Computed values

Heusler Pd2TiSn (Fm-3m), (100) surface, ending in 2 Pd over TiSn and, on the other side, ending in TiSn over 2 Pd by r²SCAN → surface energy averaged over both terminations 1.64 J/m^2, half the trace of the mean surface stress tensor (tensile positive) 2.1 N/m
CaNi5 (P6/mmm), (10-11) surface, ending in CaNi2 over Ni and, on the other side, ending in Ni over Ni and Ni by r²SCAN → surface energy averaged over both terminations 1.90 J/m^2, half the trace of the mean surface stress tensor (tensile positive) 1.7 N/m
Co4Nb4Si7 (I4/mmm, no. 139), (110) surface, terminated by 2 Si, with Si beneath and, on the other side, terminated by 2 Si, with Nb beneath by r²SCAN → surface energy averaged over both terminations 2.44 J/m^2, half the trace of the mean surface stress tensor (tensile positive) 1.6 N/m
Cu2HgGeTe3S (Cm), (100) surface, ending in 3 Te over S and, on the other side, ending in Hg over Cu2Ge by r2SCAN+rVV10 → surface energy averaged over both terminations 0.48 J/m^2, half the trace of the mean surface stress tensor (tensile positive) 0.3 N/m
NiCeC2 (Amm2, no. 38), (100) surface, terminated by a half-occupied layer of Ce, with NiC2, pattern: 2 of 2 that end so beneath by r²SCAN → surface energy averaged over both terminations 1.62 J/m^2, half the trace of the mean surface stress tensor (tensile positive) 0.9 N/m
Al20V2Gd (Fd-3m, no. 227), (100) surface, terminated by Gd (out of GdAl4), with 4 Al beneath and, on the other side, terminated by 2 Al, with 4 Al (out of GdAl4) and 2 Al beneath by r²SCAN → surface energy averaged over both terminations 1.23 J/m^2, half the trace of the mean surface stress tensor (tensile positive) 2.5 N/m
InCu4Mn (P63mc, no. 186), (10-11) surface, Mn-terminated, with 2 Cu beneath and, on the other side, MnCu-terminated, with Cu beneath by r²SCAN → surface energy averaged over both terminations 1.53 J/m^2, half the trace of the mean surface stress tensor (tensile positive) 0.7 N/m
Pt3YP (P4mm, no. 99), (100) surface, Pt2P-terminated, with YPt beneath and, on the other side, YPt-terminated, with Pt2P beneath by r²SCAN → surface energy averaged over both terminations 1.66 J/m^2, half the trace of the mean surface stress tensor (tensile positive) 2.3 N/m
Nb3TaLi4O12 (R3, no. 146), (11-20) surface, terminated by a half-occupied layer of O, with a half-occupied layer of O and 2 O beneath by r²SCAN → surface energy averaged over both terminations 1.26 J/m^2, occupied surface-state energy relative to the VBM 0.30 eV, half the trace of the mean surface stress tensor (tensile positive) 1.8 N/m
Zn4RhNiLa2 (Amm2, no. 38), (001) surface, La-terminated, with 2 Zn and Ni beneath and, on the other side, La-terminated, with 2 Zn and Rh beneath by r²SCAN → surface energy averaged over both terminations 1.07 J/m^2, half the trace of the mean surface stress tensor (tensile positive) 1.3 N/m
PtMgBa3O6 (R-3c, no. 167), (10-11) surface, O-terminated, with BaMg beneath and, on the other side, Ba-terminated, with O beneath by r²SCAN → surface energy averaged over both terminations 1.13 J/m^2, occupied surface-state energy relative to the VBM 0.45 eV, energy of the lowest unoccupied surface state below the CBM 1.60 eV, half the trace of the mean surface stress tensor (tensile positive) 0.5 N/m
Zn3TeS2 (Cc, no. 9), (101) surface, Zn-terminated, with ZnTeS2 beneath by r²SCAN → surface energy averaged over both terminations 0.40 J/m^2, half the trace of the mean surface stress tensor (tensile positive) 0.3 N/m
SnCd2SiP4 (I-4, no. 82), (110) surface, CdSiP2-terminated, with P beneath and, on the other side, P-terminated, with CdSn beneath by r²SCAN → surface energy averaged over both terminations 0.74 J/m^2, energy of the lowest unoccupied surface state below the CBM 0.48 eV, half the trace of the mean surface stress tensor (tensile positive) 0.7 N/m
AgInTeSe (I212121), (101) surface, ending in Te over In and, on the other side, ending in Ag over Se by r2SCAN+rVV10 → surface energy averaged over both terminations 0.43 J/m^2, half the trace of the mean surface stress tensor (tensile positive) 0.1 N/m
GaHf2 (I4/mcm, no. 140), (110) surface, terminated by 2 Hf, with Hf beneath and, on the other side, Hf-terminated, with 2 Ga beneath by r²SCAN → surface energy averaged over both terminations 2.22 J/m^2, half the trace of the mean surface stress tensor (tensile positive) 1.1 N/m
huntite-type YSc3B4O12, (11-23) surface, O-terminated, with a half-occupied layer of B, Y, O (out of 3 O), O, O, a half-occupied layer of Sc, B, O, 2 O, a half-occupied layer of O and Sc beneath and, on the other side, terminated by a half-occupied layer of O, with a half-occupied layer of Sc, B, 2 O, 2 O (out of 3 O), a half-occupied layer of B, Sc, 2 O, 2 O and B beneath by r²SCAN → surface energy averaged over both terminations 1.07 J/m^2, occupied surface-state energy relative to the VBM 0.74 eV, energy of the lowest unoccupied surface state below the CBM 0.35 eV, half the trace of the mean surface stress tensor (tensile positive) 0.9 N/m